Simulation summary

## platinum gallium oxide Pt₃GaO₈ (R3̄m)
r2SCAN+rVV10 results
theoretical band-gap energy (incl. SOC): 0.00 eV

## intermetallic Nb₂MoAu (P4/mmm)
r²SCAN results
theoretical band-gap energy (incl. SOC): 0.00 eV